Calculated properties

Within rVV10, HfNbInC (P-3m1) is found to have a unit-cell volume of 137.0 Å³, a number of formula units Z of 2 and a volume per atom of 17.12 Å³. Within PET-OMat-S (machine-learned potential), FeTi2P2Cl2 (Cm) is found to have a unit cell volume (14 atoms) of 269.9 Å³. sodium hafnate (Na2HfO3) (C2/m) was studied in DFT-r2SCAN, where its volume of the unit cell equals 293.5 Å³ and its number of atoms in the cell equals 24. Pt2InSn (P4/mmm) was studied in LAK, where its cell volume equals 76.21 Å³, its number of formula units Z equals 1 and its volume per atom equals 19.05 Å³. YCuAs2 (I4/mmm) was studied in DFT-r2SCAN, where its unit cell volume (Z = 4) equals 299.9 Å³. Within DFT-PBEsol, BeZn3S4 (P-43m) is found to have a volume of the unit cell (Z = 1) of 142.5 Å³ and a volume per atom of 17.81 Å³. Within DFT-r2SCAN, KNaSrSn (F-43m) is found to have a unit cell volume (Z = 4) of 532.4 Å³. La3Ag2NiSn3 (P-62m) was studied in DFT (LDA), where its cell volume V equals 209.3 Å³ and its number of atoms in the cell equals 9. Within PET-OMat-S+D3(BJ) (machine-learned potential), bismuth diselenide (BiSe2) (P-1) is found to have a cell volume V of 170.8 Å³, a number of atoms in the cell of 6 and a volume per atom of 28.46 Å³. Within PW91, Zn2TeSe (Pmc2_1) is found to have a unit cell volume of 215.5 Å³, a number of formula units Z of 2 and a volume per atom of 26.93 Å³. NaLiBa2Nb4O12 (I4/mmm) was studied in CHGNet 0.3.0 (machine-learned potential), where its unit-cell volume equals 539.7 Å³ and its number of formula units Z equals 2. β-copper aluminum oxide was studied in DFT-HSE06, where its cell volume (Z = 4) equals 177.8 Å³. Within PET-OMat-S (machine-learned potential), CdV2SnO6 (R3) is found to have a conventional cell volume (hexagonal axes) of 387.7 Å³, a number of atoms in the cell of 30 and a volume per atom of 12.92 Å³. CoAg (P-6m2) was studied in optB86b-vdW, where its unit cell volume (Z = 1) equals 28.21 Å³ and its volume per atom equals 14.11 Å³. PbSnSTe (Cm) was studied in DFT-HSE06, where its conventional cell volume equals 481.3 Å³, its number of formula units Z equals 4 and its volume per atom equals 30.08 Å³. Within MS-B86bl, α-yttrium fluorosulfide (P4/nmm) is found to have a unit-cell volume (Z = 2) of 99.37 Å³.